Computed values

According to HSE, CoF2 (space group #136) has a magnetic moment of 0.00 μB per formula unit. According to r²SCAN, L21 Zn2AuAg has a magnetic moment of 0.00 μB per formula unit. At the GGA-PBE level, Al6CoSr2 (space group #225) shows a magnetic moment of 0.00 μB per formula unit. According to r2SCAN+rVV10, GaEr2S (space group #63) (remark: 4f moments left out) has a magnetic moment of 0.00 μB per formula unit. According to TASK, H4Pb2CuO4I2 (space group #99) (remark: another spin order may be lower) has a magnetic moment of 1.00 μB per formula unit. According to r2SCAN-L, Ni3CoSi4 (space group #11) has a magnetic moment of 0.00 μB per formula unit. At the r²SCAN level, Mn3ReNb2 (space group #194) shows a magnetic moment of 0.00 μB per formula unit. According to r²SCAN, Co3MnY3 (space group #12) has a magnetic moment of 0.00 μB per formula unit.